Crystal & Space group & Case & Method & Remark & Lattice thermal conductivity along the most conductive direction at 300 K (BTE, r2SCAN+U) [W/(m·K)] & Average lattice thermal conductivity of the isotopically pure crystal at 300 K (BTE, r2SCAN+U) [W/(m·K)] & Lattice thermal conductivity along the a axis at 300 K from the Boltzmann transport equation with r2SCAN+U [W/(m·K)] & b-axis κ$_{L}$ at 300 K from the phonon BTE with r2SCAN+U [W/(m·K)] & κ$_{ph}$ ∥ c (300 K, BTE, r2SCAN with Hubbard U) [W/(m·K)] \\
\hline
β-chromium orthophosphate & Cmcm & temperature: 300, grain: 20 & r2SCAN+U & without scattering by spins & 40.76 & 33.67 & 40.76 & 29.50 & 30.00 \\
trirutile Ta$_{2}$VO$_{6}$ & - & temperature: 300, grain: 50 & r2SCAN+U & without scattering by spins & 9.94 & 9.54 & 9.94 & 9.94 & 8.68 \\